Formula; Symmetry; Method; net magnetization [μ_B/atom]
Cu2SrF8; #82; r²SCAN; 0.0